When tetragonal Ba10CaLa [I4/mmm] is calculated with HSE06 (remark: doubtful: it relaxed to a cell whose proportions differ from the given one's by over 8%), the conventional cell volume is 1500 Å³ and the number of atoms in the cell is 24.

When orthorhombic HfPt3Cu2Be12 [Imm2] is calculated with PBEsol, the conventional cell volume (Z = 2) is 355.0 Å³.

When cubic AcMnO3 [Pm-3m] is calculated with r2SCAN, the conventional cell volume is 62.20 Å³ and the number of atoms in the cell is 5.

We ran LDA on orthorhombic In3AlN3Sb [Pmm2] and found that its conventional cell volume is 139.9 Å³, its number of atoms in the cell is 8 and its volume per atom is 17.49 Å³.

We ran r2SCAN on hexagonal RbLuTe2 [P63/mmc] and found that its conventional cell volume is 292.6 Å³ and its number of atoms in the cell is 8.

We ran HSE06 on rhombohedral SbGaPAs [R3m] and found that its conventional cell volume (hexagonal axes, 24 atoms) is 687.7 Å³.

When monoclinic Cd4Hg2S3TeSe2 [Cm] is calculated with SG4, the conventional cell volume is 662.3 Å³ and the number of atoms in the cell is 24.

We ran r2SCAN+rVV10 on tetragonal LiIn3Bi [P4mm] and found that its conventional cell volume (40 atoms) is 992.0 Å³.

When orthorhombic BiCoO3 [Pnma] is calculated with r2SCAN, the conventional cell volume is 218.0 Å³ and the number of atoms in the cell is 20.

We ran PET-OMat-S (machine-learned potential) on tetragonal NaSbHf2O6 [I-42m] and found that its conventional cell volume (20 atoms) is 263.1 Å³.

When orthorhombic MoCoNi2Si5 [Imm2] is calculated with PBEsol, the conventional cell volume (18 atoms) is 239.9 Å³.

When cubic CuScIn2Cl6 [Fm-3m] is calculated with r2SCAN, the conventional cell volume (Z = 4) is 990.0 Å³.